Computed values

r²SCAN run on Hf3O8Ti (P-1), neutral Va_Ti, Ti-rich finished: net magnetic moment change Δμ = 0.0 μB
r²SCAN run on Mg2GeSiN4 (Pmn21), neutral Si vacancy, Si-rich (remark: ends as another defect, in which one N atom has moved into the empty site) finished: net magnetic moment change Δμ = 0.0 μB
r²SCAN run on GeO16Sn7 (Immm), neutral Va_Sn, Wyckoff position 4j (0.5, 0, 0.38), Sn-rich limit finished: net magnetic moment change Δμ = 0.0 μB
r2SCAN+rVV10 run on Ag2MgSiTe4 (I-42m), neutral Va_Si, Si-rich finished: net magnetic moment change Δμ = 0.0 μB
r2SCAN+U run on A-phase vanadium dioxide (P4/ncc), neutral Va_O, 16g (0.09, 0.09, 0.38), oxygen-rich growth finished: net magnetic moment change Δμ = 2 μB
r²SCAN run on Ca4O5Zn (I4), neutral Va_Ca, Ca-rich finished: net magnetic moment change Δμ = 0.0 μB
r²SCAN run on CeHf3O8 (P-1), neutral Va_Hf, under Hf-rich conditions, 2i site with fractional coordinates 0.22, 0.71, 0.48 finished: net magnetic moment change Δμ = 0.0 μB
r2SCAN+U run on calcite-type cobalt carbonate, neutral Va_Co, Co-rich finished: net magnetic moment change Δμ = 5 μB
r2SCAN+U run on La3Mn2O14Sb3 (R-3m), neutral Va_Mn, Wyckoff 3a, (x, y, z) = (0, 0, 0), Mn-rich chemical potentials finished: net magnetic moment change Δμ = 3 μB